DFT results

At the r²SCAN level, a self-trapped hole in Nb2MoO8 (space group P1) shows an EST of 0.41 eV, a height of the level above the top of the valence band of 1.47 eV, a strain energy of the distorted lattice of 1.06 eV and an activation energy for hopping of 0.23 eV. According to r2SCAN+rVV10, a self-trapped electron in Cs3Pr2PmS6 (space group C2/m) (remark: no self-trapped carrier was found) has an EST of 0.00 eV.